Simulation summary

When cubic PdCu₃ (100)/orthorhombic FeP₂ (101) is calculated with r2SCAN+rVV10 (remark: this method failed a lab check: work of separation), the work of separation is 3.17 J/m².
When the (10-10) face of La₄Ge₃S₁₂ in No. 161 (Ge termination above LaS, from the bulk band edges) is calculated with HSE06 hybrid DFT, the surface electron affinity is 2.77 eV.
When CdTh(AsO4)2 in I-4m2 is calculated with r2SCAN meta-GGA, the field gradient Vzz (Cd) is 0.63 ×10²¹ V/m², the field gradient's asymmetry (Cd) is 0.00, the field gradient Vzz (Th) is -12.5 ×10²¹ V/m², the field gradient's asymmetry (Th) is 0.00, the quadrupole coupling size (Th) is 936 MHz and the highest NQR line (Th) is 281 MHz.
When La3Co4Al4 in I-43m is calculated with r2SCAN meta-GGA, the electrons per atom (filled shells, La 5d) is 2.4, the band centre from the Fermi level (filled shells, La 5d) is -2.12 eV, the electrons per atom (filled shells, La 4f) is 0.2, the band centre from the Fermi level (filled shells, La 4f) is -1.20 eV, the electrons per atom (filled shells, Co 3d) is 7.9 and the band centre from the Fermi level (filled shells, Co 3d) is -1.80 eV.
We ran HSE06 + spin-orbit coupling on holes in LaYCu₂O₂S₂ in No. 99 and found that its Seebeck coefficient at 600 K (doping 1e+18 per cm³) is 684 μV/K, its Seebeck coefficient at 600 K (doping 1e+19 per cm³) is 486 μV/K, its Seebeck coefficient at 600 K (doping 1e+20 per cm³) is 291 μV/K and its Seebeck coefficient at 600 K (doping 1e+21 per cm³) is 117 μV/K.
When Ca₂Ag₃ZnSn₄ in No. 115 is calculated with r2SCAN meta-GGA, the electrons per atom (filled shells, Ag 4d) is 9.8, the band centre from the Fermi level (filled shells, Ag 4d) is -5.25 eV, the electrons per atom (filled shells, Zn 3d) is 10, the band centre from the Fermi level (filled shells, Zn 3d) is -7.39 eV, the electrons per atom (filled shells, Sn 5s) is 1.6 and the band centre from the Fermi level (filled shells, Sn 5s) is -7.41 eV.
We ran r2SCAN meta-GGA on Sr₂Zn₃AlGe₄ in No. 115 and found that its formation energy is -0.41 eV/atom.
When Bi substituting for Si in Mg2Si in Fm-3m (1 in 16) is calculated with HSE06 hybrid DFT (remark: doubtful), the substitution energy is 0.17 eV.
We ran MACE-MPA-0 (machine-learned potential) on Au7Ag2 in P-31m and found that its lowest optical phonon at the zone centre (negative if imaginary) is 42.58 cm⁻¹.
When the (110) face of Co₄NiIn₅ in No. 123 (film thickness 8.7 Å) is calculated with HSE12 (remark: doubtful), the work function is 4.15 eV.
When SiTe in No. 36 is calculated with r2SCAN meta-GGA, the density-of-states mass of the electrons is 0.47 mₑ, the density-of-states mass of the holes is 1.69 mₑ, the electrons' least distance to the next band, among the states near their edge is 1.07 eV, the electron mass in the lightest direction is 0.15 mₑ, the electron mass in the heaviest direction is 0.40 mₑ and the distance from the electrons' edge to the other spin's is 0.00 eV.
When holes in MgZnSi₂As₄ in No. 82 is calculated with r2SCAN + spin-orbit coupling, the Seebeck coefficient at 600 K (doping 1e+18 per cm³) is 574 μV/K, the Seebeck coefficient at 600 K (doping 1e+19 per cm³) is 381 μV/K, the Seebeck coefficient at 600 K (doping 1e+20 per cm³) is 216 μV/K and the Seebeck coefficient at 600 K (doping 1e+21 per cm³) is 99 μV/K.
We ran DFT-LDA on ZnAg₆Al in No. 187 and found that its density of states within about 0.2 eV of the Fermi level is 0.319 states/eV per atom.
We ran SevenNet-l3i5 (machine-learned potential) on ZnHfO₃ in No. 148 (remark: without LO-TO splitting) and found that its highest zone-center phonon is 634 cm-1.
We ran r2SCAN meta-GGA on the (11-21) face of ScCuGe in No. 189 and found that its adsorption energy of whole NH3 in r2SCAN is -1.33 eV.
We ran HSE06 hybrid DFT on the (10-11) face of Ir₃Zn₂ in No. 166 (film thickness 7.1 Å) (remark: doubtful: it includes the strain energy of another functional's geometry) and found that its surface energy is 2.33 J/m2.